Simulation summary

Within r2SCAN, GaAl4As2Sb3 (space group I-4m2) (-1.5% biaxial strain in the (001) plane, other dimensions held) is found to have a hole mass (harmonic mean over directions) of 0.208 m_e, an energy relative to the unstrained cell of 5.511 meV/atom and a mean in-plane stress, positive in tension of -2.245 GPa.
Within HSE06, Cs$_2$I$_6$NaRh (space group Fm$\bar{3}$m) is found to have a calculated band gap of 1.42 eV.
ordered Cd$_{0.6}$Zn$_{0.4}$Se$_{0.6}$Te$_{0.4}$ (space group Cm) was studied in vdW-DF-cx, where its hole mass (harmonic mean over directions) equals 0.434 m_e.
Within r2SCAN+rVV10, the (041) surface of CsPrGaPS2 (space group Cmcm) is found to have a surface energy of 0.50 J/m2.
Ba$_4$MgO$_{12}$U$_3$ (space group C2/m) was studied in r2SCAN+U, where its energy above hull equals 18 meV/atom and its density equals 7.55 g/cm³.
cubic SrTiO$_3$ (100) covered by monoclinic Ta$_2$O$_5$ (110) was studied in r2SCAN+rVV10 with HSE06 band edges, where its valence offset (film less substrate) equals -0.269 eV and its conduction offset (film less substrate) equals 1.08 eV.
CGeSi$_2$ (space group Pmm2) (under uniaxial strain of -1.5% in the [010] direction) was studied in PBEsol (remark: doubtful: the k-mesh, or the interpolation on it, may be too coarse), where its lattice constant a equals 3.414 Å, its lattice constant b equals 3.516 Å, its lattice constant c equals 5.101 Å, its shortest distance from Ge to its first shell of neighbours equals 2.070 Å, its longest distance from Ge to its first shell of neighbours equals 2.323 Å and its mean transverse strain equals 0.572 %.
AgCu$_3$S$_2$ (space group Ibam) was studied in r2SCAN, where its energy above hull equals 92 meV/atom, its cohesive energy equals 3.54 eV/atom and its density equals 5.28 g/cm³.
Within r2SCAN+U+rVV10, Br$_6$CaCsTi (space group C2) is found to have an electrons per atom (filled shells, Cs 5p) of 6.0, a band centre from the valence band top (filled shells, Cs 5p) of -7.57 eV, an electrons per atom (filled shells, Ti 3d) of 2.4, a band centre from the valence band top (filled shells, Ti 3d) of -2.10 eV, an electrons per atom (filled shells, Br 4p) of 5.6 and a band centre from the valence band top (filled shells, Br 4p) of -2.28 eV.
Within vdW-DF-cx, CuGe2As3 (space group Cc) is found to have a density of 5.46 g/cm³, an energy above competing phases of 22 meV/atom and a states at Fermi level of 0.06 per eV per atom.
Within r2SCAN+rVV10, C$_8$H$_{18}$BrLiN$_2$O$_4$ (space group Fdd2) is found to have an electron density of states mass of 4.7 m_e, an effective density of conduction states at 300 K of 2.5e+20 per cm³, a distance to the next conduction band of 0.13 eV, a hole density of states mass of 25 m_e, an effective density of valence states at 300 K of 3.1e+21 per cm³ and a distance to the next valence band of 0.00 eV.
Within r2SCAN+rVV10, Na2ScMnSe4 (space group P2/m) is found to have a calculated band gap of 0.00 eV.
Within r2SCAN+rVV10, SiO$_2$ (001) (P4$_1$2$_1$2) with a hexagonal AlN (10$\bar{1}$0) overlayer is found to have a shortest distance across of 1.77 Å.
Within r2SCAN, YZr2Sn (space group Cmcm) is found to have a mean interband ε2 from 800 to 2500 nm of 36.
Bi$_2$Br$_9$Cs$_3$ (space group P$\bar{3}$m1) was studied in revPBE, where its formation energy equals -1.27 eV/atom.
Within HSE06, ordered LiGaS$_{1.5}$Te$_{0.5}$ (space group C2) is found to have a formation energy of -1.02 eV/atom.
Within r2SCAN+rVV10, ordered Sn$_{0.5}$Ge$_{0.5}$Se$_2$ (space group P$\bar{4}$2c) (600 K) is found to have a frequency below which heat is carried (50%) of 29 cm-1 and a frequency below which heat is carried (90%) of 81 cm-1.
F$_8$MoRa$_2$ (space group C2/m) was studied in HSE06, where its calculated band gap equals 2.27 eV.
the AsPrSe(100) surface (space group P4/nmm) (terminated by a half-occupied layer of AsPrSe over AsPrSe) was studied in r2SCAN, where its work function equals 3.93 eV.
Cl$_6$HfInRb (space group P$\bar{3}$1c) was studied in r2SCAN+rVV10, where its mean Bader basin volume (Rb) equals 29.7 Å³, its mean Bader basin volume (In) equals 32.8 Å³, its mean Bader basin volume (Hf) equals 11.5 Å³ and its mean Bader basin volume (Cl) equals 33.3 Å³.
Within PBEsol, AgAu$_4$Ni (space group P4/mmm) is found to have a lowest optical phonon at the zone centre (negative if imaginary) of 50.23 cm⁻¹.
CuKScTe$_3$ (space group Cmcm) was studied in r2SCAN, where its shear modulus equals 12 GPa and its Young's modulus equals 30 GPa.
Within r2SCAN+D3(BJ), Hf$_2$NbS$_8$Sn (space group P2/m) (under uniaxial strain of +1% in the [001] direction) is found to have a density of states within about 0.4 eV of the Fermi level of 0.263 states/eV per atom, an energy relative to the unstrained cell of 0.848 meV/atom and a uniaxial stress, positive in tension of 1.271 GPa.
Within r2SCAN, In$_4$LaScY$_2$ (space group R$\bar{3}$m) is found to have a field gradient Vzz (La) of -0.20 ×10²¹ V/m², a field gradient's asymmetry (La) of 0.00, a quadrupole coupling size (La) of 0.986 MHz, a highest NQR line (La) of 0.211 MHz, a field gradient Vzz (Y) of 0.31 ×10²¹ V/m² and a field gradient's asymmetry (Y) of 0.00.
As$_3$Ba$_3$NbO (space group Pnma) was studied in phonons at Γ and the response to a field (r2SCAN+rVV10), where its static permittivity, as AMSET was given it equals 13.7 and its polar phonon's effective energy equals 20 meV.
BeCd$_3$SeTe$_3$ (space group Cm) was studied in LDA, where its mean electron effective mass equals 0.08 m_e.
Within r2SCAN+rVV10 with HSE06 band edges, pyrochlore La$_2$Zr$_2$O$_7$ (110) covered by cubic BaF$_2$ (110) is found to have a valence offset (film less substrate) of -2.49 eV and a conduction offset (film less substrate) of 0.794 eV.
Within r2SCAN shifted to the HSE06 gap, As$_2$O$_8$SrZr (space group C2/m) is found to have a refractive index at long wavelengths of 1.74, an electronic permittivity of 3.03, a refractive index at 589 nm of 1.76, a birefringence at long wavelengths of 0.046, a birefringence at 589 nm of 0.048 and a Abbe number of 48.
Free holes in Bi$_2$O$_6$TiZn (space group Cm) was studied in r2SCAN + spin-orbit coupling, where its Seebeck coefficient at 600 K (doping 1e+18 per cm³) equals 620 μV/K, its Seebeck coefficient at 600 K (doping 1e+19 per cm³) equals 421 μV/K, its Seebeck coefficient at 600 K (doping 1e+20 per cm³) equals 224 μV/K and its Seebeck coefficient at 600 K (doping 1e+21 per cm³) equals 54 μV/K.
Within MACE-MPA-0 (machine-learned potential), CaGeN (space group P4/nmm) is found to have a lowest optical phonon at the zone centre (negative if imaginary) of 109.7 cm⁻¹.
Within r2SCAN+U, Gd$_3$MoO$_7$ (space group P2$_1$2$_1$2$_1$) (300 K) is found to have a cubic forces at classical thermal displacements percent of harmonic of 15, a four phonon percent of heat carrying phonons scattering of 12 and a tunnelling percent of conductivity of 38.
Fe$_6$Nb$_7$ mu phase was studied in r2SCAN, where its shear modulus equals 79 GPa and its Young's modulus equals 206 GPa.